First-principles data

According to OFR2, tetragonal Y2Hf2RuIr3 (space group I4mm) (remark: doubtful: it includes the strain energy of another functional's geometry) has an energy of mixing from YHfIr2 and YHfRu2 in the P4/mmm structure of -20.85 meV/atom.